Simulation summary

Calculations on tetragonal CaZn2Al2 [I4/mmm, tetragonal] with DFT-r2SCAN yield a compression modulus of 69 GPa.

With PET-OMat-S (machine-learned potential), we obtain for HfIrGe2 [P4/nmm] a compression modulus of 130 GPa.

With PET-MAD-S 1.6 (machine-learned potential), we obtain for Mg2Ag4SnGeSe8 [C2] a compression modulus of 46 GPa.

With DFT-HSE06, we obtain for La2AuGe [Fm-3m] a compression modulus of 65 GPa.

Calculations on MgTiZnGa [Pmmm] with PET-MAD-S 1.6 (machine-learned potential) yield a compression modulus of 84 GPa.

With DFT-PBEsol, we obtain for orthorhombic CoB [Pnma, orthorhombic] a compression modulus of 331 GPa.

With DFT-r2SCAN, we obtain for tetragonal ordered AuCd0.5Zn0.5 [P4/mmm, tetragonal] a compression modulus of 119 GPa.

Calculations on tetragonal LaPbO2Br [I4mm, tetragonal] with SevenNet-l3i5+D3(BJ) (machine-learned potential) yield a compression modulus of 33 GPa.

With r2SCAN+U, we obtain for Mn5Sn(PO4)6 [P1] a compression modulus of 134 GPa.

With DFT-r2SCAN, we obtain for Th2S5 [Pbcn] a compression modulus of 101 GPa.

Calculations on orthorhombic NiCuAl [Cmcm, orthorhombic] with DFT-r2SCAN yield a compression modulus of 170 GPa.

Calculations on orthorhombic Li5Co2S4Br [Imm2, orthorhombic] with PET-OMat-S (machine-learned potential) yield a compression modulus of 29 GPa.